Formula	Space group	Method	Unit-cell volume (Z = 2) [Å³]	Volume per atom [Å³]
monoclinic Sn₂GeN₄	P2₁/m	MACE-MPA-0+D3(BJ) (machine-learned potential)	213.5	15.25